Sb substituting for Ge at the NiGe(212)/Ge(001) interface (sheet concentration of 0.78×10¹⁴ atoms/cm²) was studied in r2SCAN (remark: the Fermi level reaches a band edge; an idealized interface; this method failed its lab check), where its change in the conduction-band Schottky barrier with dopant segregation (doped − undoped) equals -0.05 eV.